Within r2SCAN+rVV10+SOC, Ag4GaPt2Si [P-6m2] is found to have a unit-cell volume of 135.5 Å³ and a number of formula units Z of 1.

Within HSE06, CoFe4Rh [F-43m] is found to have a unit-cell volume (Z = 4) of 311.5 Å³ and a volume per atom of 12.98 Å³.

H6RuZn2 [Fm-3m] was studied in r²SCAN, where its unit-cell volume (Z = 4) equals 268.9 Å³ and its volume per atom equals 7.470 Å³.

AlCaCdGaZn [C2] was studied in r²SCAN, where its unit-cell volume (10 atoms) equals 205.5 Å³.

Within PBEsol, NbO6Sr2Ti [P4/mmm] is found to have a unit-cell volume of 124.3 Å³ and a number of formula units Z of 1.

CoCsMnO4 [R3] was studied in r2SCAN+U, where its unit-cell volume (hexagonal axes) equals 396.5 Å³, its number of formula units Z equals 3 and its volume per atom equals 18.88 Å³.

CuGaSeTe [I212121] was studied in LDA, where its unit-cell volume (16 atoms) equals 373.8 Å³.

LuNiBC [P4/nmm] was studied in PBEsol, where its unit-cell volume (Z = 2) equals 88.97 Å³.

Co2O9Te3 [P63/m] was studied in PBE+U, where its unit-cell volume (Z = 2) equals 439.0 Å³.

Within HSE06+D3, CIN [Pmmn] is found to have a unit-cell volume (6 atoms) of 173.8 Å³ and a volume per atom of 28.97 Å³.

Within r2SCAN+D3(BJ), ZrV4Ru5 [P4/mmm] is found to have a unit-cell volume of 140.1 Å³ and a number of atoms in the cell of 10.

CoNiSi2 [P4mm] was studied in r²SCAN, where its unit-cell volume (4 atoms) equals 44.59 Å³.